{"formula": "GaO₆SbZr", "sg": "P4₂nm", "xc": "DFT (r2SCAN)", "strongest infrared line [cm-1]": 403, "strongest infrared line's intensity [km/mol]": 2522, "total infrared intensity [km/mol]": 9061, "highest polar longitudinal frequency [cm-1]": 791}
{"formula": "HHoSe", "sg": "P6̄m2", "xc": "DFT (r2SCAN)", "strongest infrared line [cm-1]": 1105, "strongest infrared line's intensity [km/mol]": 3971, "total infrared intensity [km/mol]": 4740, "highest polar longitudinal frequency [cm-1]": 1219}
{"formula": "In₂Se₄Te", "sg": "I4/m", "xc": "r2SCAN+rVV10 and r2SCAN", "strongest infrared line [cm-1]": 113, "strongest infrared line's intensity [km/mol]": 1121, "total infrared intensity [km/mol]": 1898, "highest polar longitudinal frequency [cm-1]": 224}
{"formula": "FH₃O₄PRb", "sg": "Pna2₁", "xc": "DFT (r2SCAN)", "strongest infrared line [cm-1]": 2680, "strongest infrared line's intensity [km/mol]": 2975, "total infrared intensity [km/mol]": 16100, "highest polar longitudinal frequency [cm-1]": 2883}
{"formula": "BeCdGe₂P₄", "sg": "I4̄", "xc": "DFT (r2SCAN)", "strongest infrared line [cm-1]": 491, "strongest infrared line's intensity [km/mol]": 1049, "total infrared intensity [km/mol]": 2402, "highest polar longitudinal frequency [cm-1]": 529}
{"formula": "Bi₂ILaO₄", "sg": "P4/mmm", "xc": "DFT (r2SCAN)", "strongest infrared line [cm-1]": 245, "strongest infrared line's intensity [km/mol]": 5459, "total infrared intensity [km/mol]": 8083, "highest polar longitudinal frequency [cm-1]": 507}
{"formula": "MgVSiO5", "sg": "P1", "xc": "r2SCAN+U and HSE06", "strongest infrared line [cm-1]": 700, "strongest infrared line's intensity [km/mol]": 1492, "total infrared intensity [km/mol]": 8567, "highest polar longitudinal frequency [cm-1]": 1049}
{"formula": "As₅Co₅Nb₄", "sg": "I4̄", "xc": "DFT (r2SCAN)", "strongest infrared line [cm-1]": 291, "strongest infrared line's intensity [km/mol]": 3494, "total infrared intensity [km/mol]": 9104, "highest polar longitudinal frequency [cm-1]": 345}
{"formula": "anticotunnite dilithium oxide", "xc": "DFT (r2SCAN)", "strongest infrared line [cm-1]": 295, "strongest infrared line's intensity [km/mol]": 362, "total infrared intensity [km/mol]": 1435, "highest polar longitudinal frequency [cm-1]": 747}
{"formula": "SrBeF4", "sg": "P21/c", "xc": "DFT (r2SCAN)", "strongest infrared line [cm-1]": 788, "strongest infrared line's intensity [km/mol]": 466, "total infrared intensity [km/mol]": 1963, "highest polar longitudinal frequency [cm-1]": 956}
{"formula": "Th2N2Te", "sg": "I4/mmm", "xc": "DFT (r2SCAN)", "strongest infrared line [cm-1]": 362, "strongest infrared line's intensity [km/mol]": 6288, "total infrared intensity [km/mol]": 8548, "highest polar longitudinal frequency [cm-1]": 612}